First-principles data

Compound	Space group	Method	Unit cell volume [Å³]	Number of formula units Z	Volume per atom [Å³]
Ti2CuAl	#38	vdW-DF3-opt2	122.7	2	15.33